{"compound": "IrSb2", "space_group": "P21/c", "method": "r²SCAN", "density [g/cm³]": 10.77, "energy above competing phases [meV/atom]": -75, "cohesive energy [eV/atom]": 4.48, "experimental value": "density = 10.98 g/cm³ (300 K)"}
{"compound": "monoclinic GeTb5Te4", "space_group": "C2/m, #12", "method": "r2SCAN+rVV10", "density [g/cm³]": 8.04, "energy above competing phases [meV/atom]": 2, "states at Fermi level [per eV per atom]": 0.36}
{"compound": "Ti4SiBi2", "space_group": "I4/mcm", "method": "r²SCAN", "density [g/cm³]": 7.75}
{"compound": "melt-quenched amorphous Ge25Sb24Te18Se33", "method": "r2SCAN+rVV10", "remark": "a learned potential made the glass", "density [g/cm³]": 5.276, "Young's modulus [GPa]": 22.947, "mean coordination": 2.803, "mean bond length [Å]": 2.653, "formation energy [eV/atom]": -0.069}